First-principles data

## rhodium vanadium oxide (Rh₃V₂O₁₀) [P4₂/mnm, tetragonal], double counting: following, bands: r2scan, kelvin: 600
r2SCAN+DMFT at 600 K results
spectral weight on magnetic ions normalised to the total at the poorer edge of the DMFT energy gap, assigned 0 if there is no gap or a broad band sets it: 0.00 %

## Ca₃As₂P [P6̄2m, hexagonal], +1.5% uniaxial strain along [0001]
rVV10 results
average DOS within approximately ±0.4 eV of the Fermi level: 0.097 states/eV per atom

## copper tin antimonide (CuSnSb) [I4mm, tetragonal]
TASK results
average DOS within approximately ±0.2 eV of the Fermi level: 0.386 states/eV per atom
average band velocity magnitude at EF: 9.423 10⁵ m/s

## melt-quenched amorphous Ge₅₀S₃₀Sb₁₃Si₇
r2SCAN+rVV10 results
remark: a learned potential made the glass; this method failed its lab check; its conductivities tend to be low
thermal conductivity at 300 K from Allen-Feldman theory: 0.231 W/mK
coefficient of thermal diffusivity at 300 K: 0.151 mm²/s

## Zn3Ti2O7 [Cmc21]
r²SCAN results
cell volume per atom: 10.2 Å³/atom

## hafnium zirconium carbide (HfZr₂C₂) [C2/c, monoclinic]
r²SCAN results
shear elastic modulus: 116 GPa
E-modulus: 284 GPa

## barium lutetium tungsten oxide (Ba₂LuWO₆) [R3̄m, rhombohedral]
r2SCAN+U results
Lu quadrupolar coupling magnitude: 76.8 MHz
max. NQR freq. (Lu): 16.5 MHz
Vzz(W): -29.2 ×10²¹ V/m²
η of the EFG at W: 0.00
Vzz(O): -1.80 ×10²¹ V/m²
η of the EFG at O: 0.79

## radium strontium uranium oxide (Ra₂SrUO₆) [P2₁/c, monoclinic]
r²SCAN results
effective hole mass along a direction tilted 7° from the normal to the a–b plane: 2.7 m_e
effective mass of holes at 7° to the a-axis: 4.6 m_e
hole effective mass along the b axis: 4.7 m_e